Computed values

Formula  Space group  Method  Result
cubic MgPbAl₄O₈  F4̄3m  MACE-MPA-0 (machine-learned potential)  unit-cell volume 616.9 Å³; number of atoms in the cell 56
monoclinic NaCuIn₂Se₄  C2  vdW-DF-C09  cell volume (16 atoms) 441.3 Å³
tetragonal Nb₂In  I4/mmm  r2SCAN  volume of the unit cell 116.2 Å³; number of atoms in the cell 6
hexagonal AcAu₂  P6/mmm  r2SCAN  volume of the unit cell 79.05 Å³; number of atoms in the cell 3; volume per atom 26.35 Å³
trigonal Zr₂VMo₃N₆  P312  HSE06  volume of the unit cell 123.3 Å³; number of atoms in the cell 12
hexagonal LiBaP  P6₃/mmc  HSE06  unit cell volume 152.4 Å³; number of atoms in the cell 6
rhombohedral Sn₂Pb₃Si₃  R3m  HSE06  cell volume V (hexagonal axes, Z = 3) 700.0 Å³
monoclinic AgBi₂Se₃Cl  P2₁/m  PBE  unit cell volume (Z = 2) 373.0 Å³; volume per atom 26.64 Å³